We ran PBEsol+DMFT on CaNi4Sb2 (100) (P42/mnm) (11.3 Å thick film) and found that its largest persistent d-electron local moment in the paramagnet is 0.203 μB, its maximum instantaneous local moment of a d shell is 0.994 μB and its quasiparticle mass renormalisation is 1.531.

We ran PBEsol+DMFT on Mn3FeHg2Al2 (Fmmm) and found that its largest persistent d-electron local moment in the paramagnet is 3.082 μB and its maximum instantaneous local moment of a d shell is 3.320 μB.

When NbTaCr2C4 (R-3m) is calculated with PBEsol+DMFT, the largest persistent d-electron local moment in the paramagnet is 1.082 μB, the maximum instantaneous local moment of a d shell is 2.147 μB and the quasiparticle mass renormalisation is 2.397.

When Br on the S site (5-fold site) in Mn2SnS4 (Cmmm) (substituted fraction x = 1/16) is calculated with PBEsol+DMFT, the largest persistent d-electron local moment in the paramagnet is 4.796 μB and the maximum instantaneous local moment of a d shell is 4.817 μB.

We ran PBEsol+DMFT on Pt3MoSe2Te6 (P3m1) and found that its largest persistent d-electron local moment in the paramagnet is 0.033 μB, its maximum instantaneous local moment of a d shell is 1.817 μB and its quasiparticle mass renormalisation is 1.006.

We ran PBEsol+DMFT on CrCoPd6 (P4/mmm) (remark: not the ground state) and found that its largest persistent d-electron local moment in the paramagnet is 4.170 μB and its maximum instantaneous local moment of a d shell is 4.284 μB.

We ran PBEsol+DMFT on D03 Fe3Ga (Fm-3m) and found that its largest persistent d-electron local moment in the paramagnet is 2.349 μB and its maximum instantaneous local moment of a d shell is 2.629 μB.

When ZrTaNb6 (Amm2) (+2.4% [001]/[010] shear strain) is calculated with PBEsol+DMFT, the largest persistent d-electron local moment in the paramagnet is 0.173 μB, the maximum instantaneous local moment of a d shell is 1.755 μB and the quasiparticle mass renormalisation is 1.097.

When Zn7CuO8 (P4/mmm) is calculated with PBEsol+DMFT, the largest persistent d-electron local moment in the paramagnet is 0.923 μB and the maximum instantaneous local moment of a d shell is 0.962 μB.

We ran PBEsol+DMFT on Fe9Co2Mn (P4/mmm) and found that its largest persistent d-electron local moment in the paramagnet is 3.017 μB and its maximum instantaneous local moment of a d shell is 3.343 μB.

When a (001) film of Fe2PdNi6 (thickness: approx. 7 Å, indexing: ordered cell) is calculated with PBEsol+DMFT, the largest persistent d-electron local moment in the paramagnet is 2.605 μB and the maximum instantaneous local moment of a d shell is 2.793 μB.

When NbPtIn (F-43m) is calculated with PBEsol+DMFT, the largest persistent d-electron local moment in the paramagnet is 0.000 μB and the maximum instantaneous local moment of a d shell is 1.756 μB.

We ran PBEsol+DMFT on 2H-barium nickel trioxide and found that its largest persistent d-electron local moment in the paramagnet is 0.000 μB and its maximum instantaneous local moment of a d shell is 1.181 μB.

When Co2Ag (P-3m1) is calculated with PBEsol+DMFT, the largest persistent d-electron local moment in the paramagnet is 1.061 μB, the maximum instantaneous local moment of a d shell is 1.702 μB and the quasiparticle mass renormalisation is 2.759.

When Pd5Ni (101) (P4/mmm) (5.3 Å thick film) is calculated with PBEsol+DMFT, the largest persistent d-electron local moment in the paramagnet is 0.841 μB and the maximum instantaneous local moment of a d shell is 1.056 μB.

We ran PBEsol+DMFT on HfFe2B2 (I4/mmm) (+0.75% biaxial strain in the (001) plane) and found that its largest persistent d-electron local moment in the paramagnet is 0.750 μB, its maximum instantaneous local moment of a d shell is 1.878 μB and its quasiparticle mass renormalisation is 1.891.